C10H8BrP3O2 [P21/m, No. 11] | B1WC | calculated electronic band gap 3.26 eV
Fe2BiNbO6 [R3, No. 146] | HLE17 | net magnetic moment μ 0.80 μB/atom
UAsTe [I4/mmm] | PBEsol (remark: without LO-TO splitting) | highest optical phonon frequency at Γ 203 cm-1
InAs, titanium at the indium position, in the growth that favours it most | r²SCAN+rVV10 with HSE06 band edges | formation energy at the VBM for charge state +1 1.00 eV | formation energy at the VBM for charge state 0 1.43 eV
Rb2AgScF6 [Fm-3m, No. 225] | HSE06 | calculated electronic band gap 5.22 eV
pyrite CoS2(100) on a tetragonal AlInP2(001) [zincblende (100)] substrate | r²SCAN+rVV10 (remark: this method failed a lab check: work of separation) | work of separation per unit area 0.84 J/m^2
La2Co3Si [R-3m, No. 166] | r2SCAN | average partial charge on lanthanum by Bader partitioning 1.07 e | average partial charge on cobalt by Bader partitioning -0.55 e | average partial charge on silicon by Bader partitioning -0.50 e
TiHf2TaSe8 [P2/m, No. 10] | r²SCAN+D3(BJ) | volume per atom 23.6 A^3/atom